Within PET-OMat-S (machine-learned potential), MoRu2Al in No. 123 is found to have a unit cell volume (4 atoms) of 56.60 Å³.